DFT results

With DFT (r2SCAN), we obtain for V₅Mn₆Ge (Cmmm, #65) an E_hull of 0.0 meV per atom, a cohesive energy of the solid of 4.14 eV/atom, a DOS at the Fermi level of 0.39 per eV per atom, a γ_band of 10.9 mJ/(mol K²) and a density ρ of 6.74 g cm⁻³.
With r2SCAN+rVV10, we obtain for CuCrTe₄ (C2/m, #12) an E_hull of 54 meV per atom, a cohesive energy of the solid of 3.17 eV/atom, a DOS at the Fermi level of 0.23 per eV per atom, a γ_band of 3.30 mJ/(mol K²), a density ρ of 6.80 g cm⁻³ and a SOC-corrected formation energy of -0.182 eV/atom.
Calculations on LiBaTe2 (P4/nmm) with r2SCAN+rVV10 yield an E_hull of 41 meV per atom, a cohesive energy of the solid of 3.68 eV/atom, a DOS at the Fermi level of 0.12 per eV per atom, a γ_band of 1.12 mJ/(mol K²), a density ρ of 5.29 g cm⁻³ and a SOC-corrected formation energy of -1.463 eV/atom.
With DFT (r2SCAN), we obtain for SrRhGe₂ (Cmcm, #63) an E_hull of 49 meV per atom, a cohesive energy of the solid of 4.44 eV/atom, a DOS at the Fermi level of 0.45 per eV per atom, a γ_band of 4.28 mJ/(mol K²) and a density ρ of 6.60 g cm⁻³.
Calculations on SrCa2Pd3Pt6 (R-3m) with DFT (r2SCAN) yield an E_hull of 5 meV per atom, a cohesive energy of the solid of 5.15 eV/atom, a DOS at the Fermi level of 0.58 per eV per atom, a γ_band of 16.3 mJ/(mol K²), a density ρ of 12.36 g cm⁻³ and a SOC-corrected formation energy of -0.771 eV/atom.
With DFT (r2SCAN), we obtain for MnCoRh₂ (P4/mmm, #123) an E_hull of 20 meV per atom, a cohesive energy of the solid of 4.91 eV/atom, a DOS at the Fermi level of 0.62 per eV per atom, a γ_band of 5.88 mJ/(mol K²) and a density ρ of 9.77 g cm⁻³.
With DFT (r2SCAN), we obtain for Nb₂Fe₅SiB₂ (P4/mbm, #127) an E_hull of 133 meV per atom, a cohesive energy of the solid of 5.63 eV/atom, a DOS at the Fermi level of 0.30 per eV per atom, a γ_band of 7.2 mJ/(mol K²) and a density ρ of 8.13 g cm⁻³.
With DFT (r2SCAN), we obtain for Ba₂Ag₃ZnGa₄ (P-4m2, #115) an E_hull of 63 meV per atom, a cohesive energy of the solid of 2.86 eV/atom, a DOS at the Fermi level of 0.58 per eV per atom, a γ_band of 13.6 mJ/(mol K²) and a density ρ of 6.76 g cm⁻³.